DFT results

Within DFT-HSE06, IrRh6Cd (P4/mmm) (same cell size and shape as IrRh6Zn) (remark: doubtful: the average over energy may be far from the value at the Fermi level itself, and can even change the other way) is found to have a N(E) within ~0.2 eV of EF of 0.597 states/eV per atom.
Within HISS, Ag5Ge (C2/m) is found to have a N(E) within ~0.2 eV of EF of 0.236 states/eV per atom.
Within DFT-PBEsol, Ca2HfNb3Ir4 (C222) is found to have a N(E) within ~0.2 eV of EF of 0.387 states/eV per atom.
Within DFT-r2SCAN, the (110) surface of Zr3ZnIn2 (P4/mmm) (6.5 Å film) is found to have a N(E) within ~0.2 eV of EF of 1.011 states/eV per atom.